Calculated properties

With PBE0, we obtain for the In-Zn pair (In_Sn–Zn_Sn) in rutile SnO2 (remark: the host may rearrange around In_Sn–Zn_Sn(-1)) a binding energy (positive if they attract) (In_Sn(-1) + Zn_Sn(0) → In_Sn–Zn_Sn(-1)) of 0.52 eV. Calculations on the Mg-N pair (Mg_In–N_O) in cubic In2O3 with HSE yield a binding energy (positive if they attract) (Mg_In(-1) + N_O(+3) → Mg_In–N_O(+2)) of 2.28 eV, a binding energy (positive if they attract) (Mg_In(-1) + N_O(+2) → Mg_In–N_O(+1)) of 1.59 eV and a binding energy (positive if they attract) (Mg_In(-1) + N_O(0) → Mg_In–N_O(-1)) of -0.12 eV. With HSE, we obtain for the N-N pair (N_C–N_i) in 4H-SiC (remark: N_i can rearrange into a lower defect) a binding energy (positive if they attract) (N_C(+1) + N_i(+1) → N_C–N_i(+2)) of -0.27 eV, a binding energy (positive if they attract) (N_C(+1) + N_i(0) → N_C–N_i(+1)) of 0.24 eV and a binding energy (positive if they attract) (N_C(+1) + N_i(-1) → N_C–N_i(0)) of 1.54 eV. Calculations on the Nb-Si pair (Nb_Zr–Si_Zr) in monoclinic ZrO2 with HSE (remark: some electrons of Nb_Zr–Si_Zr(-2) may be the host's own) yield a binding energy (positive if they attract) (Nb_Zr(-1) + Si_Zr(-1) → Nb_Zr–Si_Zr(-2)) of 0.01 eV. Calculations on the Mg-Sc pair (Mg_Hf–Sc_Hf) in HfZrO4 in Pc, no. 7 (ordered alloy structure) with r²SCAN (remark: the host may rearrange around Mg_Hf–Sc_Hf(+2); the host may rearrange around Mg_Hf(+1); a lower state of Mg_Hf(+1) may be missing; the host may rearrange around Sc_Hf(+1)) yield a binding energy (positive if they attract) (Mg_Hf(+1) + Sc_Hf(+1) → Mg_Hf–Sc_Hf(+2)) of 0.95 eV. With PBE0, we obtain for the F-vacancy pair (F_O–v_Ga) in monoclinic Ga2O3 (remark: v_Ga can rearrange into a lower defect) a binding energy (positive if they attract) (F_O(+1) + v_Ga(0) → F_O–v_Ga(+1)) of 0.82 eV, a binding energy (positive if they attract) (F_O(+1) + v_Ga(-1) → F_O–v_Ga(0)) of 1.19 eV and a binding energy (positive if they attract) (F_O(+1) + v_Ga(-3) → F_O–v_Ga(-2)) of 2.11 eV. With HSE, we obtain for the Ga-vacancy pair (Ga_Al–v_Al) in theta-Al2O3 a binding energy (positive if they attract) (between neutral defects) of -0.17 eV. Calculations on Al on Y's site next to interstitial H in cubic Y2O3 in Ia-3 with HSE yield a binding energy (positive if they attract) (Fermi level at mid-gap) of 0.60 eV. Calculations on the Al-Ge pair (Al_Si–Ge_Si) in β-Si3N4 with HSE (remark: Al_Si–Ge_Si(-3) has rearranged away from the named sites; some electrons of Al_Si–Ge_Si(-3) may be the host's own) yield a binding energy (positive if they attract) (Fermi level at the conduction band's bottom) of -0.67 eV. Calculations on C on As's site next to Cu on Ga's site in zinc-blende GaAs in F-43m with r²SCAN yield a binding energy (positive if they attract) (C_As(-1) + Cu_Ga(0) → C_As–Cu_Ga(-1)) of -0.38 eV, a binding energy (positive if they attract) (C_As(-1) + Cu_Ga(-1) → C_As–Cu_Ga(-2)) of -0.55 eV and a binding energy (positive if they attract) (C_As(-1) + Cu_Ga(-2) → C_As–Cu_Ga(-3)) of -0.82 eV. With PBE0, we obtain for the Al-Ca pair (Al_Hf–Ca_Hf) in monoclinic HfO2 in P21/c, no. 14 (remark: the host may rearrange around Al_Hf–Ca_Hf(0); the host may rearrange around Ca_Hf(0)) a binding energy (positive if they attract) (Al_Hf(0) + Ca_Hf(0) → Al_Hf–Ca_Hf(0)) of 1.18 eV. With PBE0, we obtain for the Mg-P pair (Mg_Si–P_Si) in low quartz (SiO2) a binding energy (positive if they attract) (Mg_Si(-1) + P_Si(+1) → Mg_Si–P_Si(0)) of 1.91 eV and a binding energy (positive if they attract) (Mg_Si(-2) + P_Si(+1) → Mg_Si–P_Si(-1)) of 2.74 eV. Calculations on Sc on Mg's site next to a vacancy of Mg in MgO in Fm-3m with r²SCAN yield a binding energy (positive if they attract) (Sc_Mg(+1) + v_Mg(+1) → Sc_Mg–v_Mg(+2)) of 0.01 eV, a binding energy (positive if they attract) (Sc_Mg(+1) + v_Mg(0) → Sc_Mg–v_Mg(+1)) of 0.34 eV, a binding energy (positive if they attract) (Sc_Mg(+1) + v_Mg(-1) → Sc_Mg–v_Mg(0)) of 0.70 eV and a binding energy (positive if they attract) (Sc_Mg(+1) + v_Mg(-2) → Sc_Mg–v_Mg(-1)) of 1.07 eV. Calculations on the In-C pair (In_Si–C_i) in c-Si with r²SCAN yield a binding energy (positive if they attract) (In_Si(-1) + C_i(+1) → In_Si–C_i(0)) of 1.13 eV and a binding energy (positive if they attract) (In_Si(-1) + C_i(0) → In_Si–C_i(-1)) of 0.82 eV. With r²SCAN, we obtain for the Li-H pair (Li_Ga–H_i) in hexagonal GaN a binding energy (positive if they attract) (Li_Ga(-1) + H_i(+1) → Li_Ga–H_i(0)) of 2.07 eV and a binding energy (positive if they attract) (Li_Ga(-2) + H_i(+1) → Li_Ga–H_i(-1)) of 2.58 eV. With r²SCAN, we obtain for the Mg-Mg pair (Mg_Ti–Mg_Ti) in anatase TiO2 in I41/amd, no. 141 a binding energy (positive if they attract) (Mg_Ti(-2) + Mg_Ti(-2) → Mg_Ti–Mg_Ti(-4)) of -0.43 eV. With HSE, we obtain for Al on Ge's site next to N on O's site in rutile GeO2 in P42/mnm (remark: Al_Ge–N_O(+3) has rearranged away from the named sites; the host may rearrange around N_O(+4)) a binding energy (positive if they attract) (Al_Ge(-1) + N_O(+4) → Al_Ge–N_O(+3)) of 2.81 eV. Calculations on the vacancy-vacancy pair (v_As–v_B) in c-BAs with HSE (remark: v_As–v_B(-1) can rearrange into a lower defect; v_As–v_B can rearrange into a lower defect; v_As(0) can rearrange into a lower defect) yield a binding energy (positive if they attract) (v_As(0) + v_B(-1) → v_As–v_B(-1)) of 2.62 eV. With r²SCAN, we obtain for the Cl-Na pair (Cl_O–Na_Zn) in wurtzite ZnO (remark: a level of Na_Zn may be missing) a binding energy (positive if they attract) (Cl_O(+1) + Na_Zn(-1) → Cl_O–Na_Zn(0)) of 0.67 eV. Calculations on the Be-Mg pair (Be_B–Mg_B) in hexagonal BN with r²SCAN (remark: Be_B–Mg_B(-2) has rearranged away from the named sites) yield a binding energy (positive if they attract) (Be_B(-1) + Mg_B(-1) → Be_B–Mg_B(-2)) of 0.03 eV. Calculations on the P-S pair (P_C–S_C) in diamond (C) with HSE yield a binding energy (positive if they attract) (Fermi level at mid-gap) of -1.37 eV, a binding energy (positive if they attract) (Fermi level at the conduction band's bottom) of 2.19 eV and a binding energy (positive if they attract) (between neutral defects) of 0.58 eV. With HSE, we obtain for the vacancy-vacancy pair (v_Si–v_Si) in zinc-blende SiGe (ordered alloy structure) (remark: v_Si–v_Si(+1) can rearrange into a lower defect; v_Si–v_Si can rearrange into a lower defect) a binding energy (positive if they attract) (Fermi level at the valence band's top) of 0.74 eV. With HSE, we obtain for the P-P pair (P_Si–P_Si) in sinoite (Si2N2O) a binding energy (positive if they attract) (P_Si(+1) + P_Si(+1) → P_Si–P_Si(+2)) of -0.86 eV, a binding energy (positive if they attract) (P_Si(-1) + P_Si(+1) → P_Si–P_Si(0)) of 1.89 eV and a binding energy (positive if they attract) (P_Si(-1) + P_Si(-1) → P_Si–P_Si(-2)) of 0.28 eV. Calculations on the S-S pair (S_Ge–S_Ge) in Ge-I with HSE yield a binding energy (positive if they attract) (Fermi level at the valence band's top) of 1.52 eV, a binding energy (positive if they attract) (Fermi level at mid-gap) of 2.10 eV, a binding energy (positive if they attract) (Fermi level at the conduction band's bottom) of 1.51 eV and a binding energy (positive if they attract) (between neutral defects) of 1.51 eV. With HSE, we obtain for the P-Y pair (P_Si–Y_Zr) in ZrSiO4 in I41/amd, no. 141 a binding energy (positive if they attract) (P_Si(+1) + Y_Zr(0) → P_Si–Y_Zr(+1)) of 0.20 eV, a binding energy (positive if they attract) (P_Si(+1) + Y_Zr(-1) → P_Si–Y_Zr(0)) of 0.45 eV and a binding energy (positive if they attract) (P_Si(-1) + Y_Zr(-1) → P_Si–Y_Zr(-2)) of -0.03 eV. With HSE, we obtain for the Hf-Hf pair (Hf_Al–Hf_Al) in wurtzite AlN a binding energy (positive if they attract) (Fermi level at the valence band's top) of -0.56 eV, a binding energy (positive if they attract) (Fermi level at mid-gap) of -0.56 eV, a binding energy (positive if they attract) (Fermi level at the conduction band's bottom) of 1.63 eV and a binding energy (positive if they attract) (between neutral defects) of 1.31 eV. With HSE, we obtain for the Sn-Sn pair (Sn_In–Sn_In) in CuAu-I ordered InGaAs2 in P-4m2, no. 115 (ordered alloy structure) (remark: Sn_In–Sn_In(+2) can rearrange into a lower defect) a binding energy (positive if they attract) (Fermi level at the valence band's top) of -0.26 eV, a binding energy (positive if they attract) (Fermi level at mid-gap) of -0.26 eV, a binding energy (positive if they attract) (Fermi level at the conduction band's bottom) of -0.26 eV and a binding energy (positive if they attract) (between neutral defects) of -0.26 eV. With r²SCAN, we obtain for N on Se's site next to a vacancy of W in 2H-WSe2 in P63/mmc a binding energy (positive if they attract) (N_Se(-1) + v_W(0) → N_Se–v_W(-1)) of -0.16 eV, a binding energy (positive if they attract) (N_Se(-1) + v_W(-1) → N_Se–v_W(-2)) of -0.48 eV and a binding energy (positive if they attract) (N_Se(-1) + v_W(-2) → N_Se–v_W(-3)) of -0.78 eV. With PBE0, we obtain for the Li-vacancy pair (Li_Be–v_O) in wurtzite BeO in P63mc, no. 186 (remark: some electrons of Li_Be–v_O(-4) may be the host's own; Li_Be–v_O(-4) has rearranged away from the named sites; Li_Be–v_O(-4) may not be converged; v_O(-3) has rearranged away from the named sites) a binding energy (positive if they attract) (Li_Be(-1) + v_O(-3) → Li_Be–v_O(-4)) of -1.32 eV. Calculations on the Ge-vacancy pair (Ge_La–v_La) in hexagonal La2O3 in P-3m1, no. 164 with HSE (remark: some electrons of Ge_La–v_La(-6) may be the host's own; Ge_La–v_La(-6) may not be converged; Ge_La–v_La can rearrange into a lower defect; the host may rearrange around Ge_La–v_La(-6)) yield a binding energy (positive if they attract) (Fermi level at the conduction band's bottom) of -0.72 eV. With HSE, we obtain for the Sn-F pair (Sn_In–F_i) in InGaZnO4 in P2/m, no. 10 (ordered alloy structure) (remark: Sn_In–F_i(+1) is lower with its parts further apart; the host may rearrange around Sn_In–F_i(+1); Sn_In–F_i can rearrange into a lower defect; F_i can rearrange into a lower defect) a binding energy (positive if they attract) (Sn_In(+1) + F_i(0) → Sn_In–F_i(+1)) of -0.23 eV.